Calculated properties

Crystal; Space group; Method; Remark; Net magnetic moment per formula unit [μB]
Hf1 Pd1 Te2; No. 156; r2SCAN+rVV10; -; 0.00
TaMoCo; I4mm; r2SCAN-L; another spin order may be lower; 2.00